Simulation summary

According to HSE06, Ga3 H1 N3 Na1 [R3m, no. 160] has a formation enthalpy of -0.45 eV/atom. At the PET-MAD-S 1.6 (machine-learned potential) level, Ag4 Bi1 [C2/m, no. 12] shows a formation enthalpy of 0.08 eV/atom. At the r2SCAN level, Ca1 La3 Ni8 [R3m, no. 160] shows a formation enthalpy of -0.23 eV/atom. According to r2SCAN+rVV10, Ba2 La1 Se4 Tl1 [P2/m, no. 10] has a formation enthalpy of -1.97 eV/atom. According to r2SCAN, ordered In0.25Ga0.75N [Pmn21, no. 31] has a formation enthalpy of -0.50 eV/atom. At the r2SCAN level, Na4MgSi2Se6 [C2] shows a formation enthalpy of -1.14 eV/atom. At the HSE06+D3 level, Ge1 S1 Se1 [P21/c, no. 14] shows a formation enthalpy of -0.34 eV/atom. According to r2SCAN, Cr1 Ni3 S4 [P-43m, no. 215] has a formation enthalpy of -0.59 eV/atom. At the r2SCAN+U level, Cu1 Li1 Nd3 O28 S4 Te4 Ti1 [P1, no. 1] shows a formation enthalpy of -2.06 eV/atom. According to r2SCAN, Cu4 Ga2 Sr3 [C2/m, no. 12] has a formation enthalpy of -0.24 eV/atom. At the r2SCAN+U+rVV10 level, Cs1 I8 V2 [P-1, no. 2] shows a formation enthalpy of -0.66 eV/atom. According to r2SCAN, Rb2SF6 [Fm-3m] has a formation enthalpy of -2.23 eV/atom. At the r2SCAN+rVV10 level, Ce1 Sb2 Se6 Tl3 [C2/m, no. 12] shows a formation enthalpy of -0.78 eV/atom. According to MACE-MPA-0 (machine-learned potential), RbKAuSb [Ama2] has a formation enthalpy of -0.51 eV/atom. At the r2SCAN level, K1 O6 Sb1 Ti2 [C2/c, no. 15] shows a formation enthalpy of -2.62 eV/atom. According to r2SCAN+U, Cd1 Co1 F6 [R-3, no. 148] has a formation enthalpy of -2.04 eV/atom. At the PET-MAD-S 1.6+D3(BJ) (machine-learned potential) level, BiPTe2S [P2/m] shows a formation enthalpy of -0.09 eV/atom. According to SevenNet-0 (machine-learned potential), LiCa4Ga3N6 [Im-3m] has a formation enthalpy of -0.39 eV/atom. According to r2SCAN, ordered In1.5Al0.5NAs [R3m, no. 160] has a formation enthalpy of -0.12 eV/atom. According to r2SCAN, Sr5Ca [Amm2] has a formation enthalpy of -0.03 eV/atom. At the B3LYP level, FeSO4 [Pnma] shows a formation enthalpy of -1.53 eV/atom. In the lab, FeSO4 (phase not stated) shows a formation enthalpy of -928.4 kJ/mol (298 K). At the r2SCAN+U level, Mn5O8 [C2/m] shows a formation enthalpy of -1.92 eV/atom. At the r2SCAN+rVV10 level, Hf1 In31 Sb32 [P-43m, no. 215] shows a formation enthalpy of -0.18 eV/atom. According to r2SCAN, Co1 La1 Sb3 [Pbcm, no. 57] has a formation enthalpy of -0.63 eV/atom.